r2SCANh run on 2H α-In2Se3 [P63mc] finished: unit cell volume (Z = 2) = 281.9 Å³
PBEsol run on Sn2GeSi5 [#1] finished: unit cell volume = 378.5 Å³, number of formula units Z = 2, volume per atom = 23.66 Å³
r2SCAN+rVV10 run on NiAl2 [Fm-3m] finished: unit cell volume = 178.4 Å³, number of atoms in the cell = 12
rMS-RPBEl run on lead tin oxide (Pb3SnO) [#221] finished: unit cell volume = 128.8 Å³, number of formula units Z = 1, volume per atom = 25.76 Å³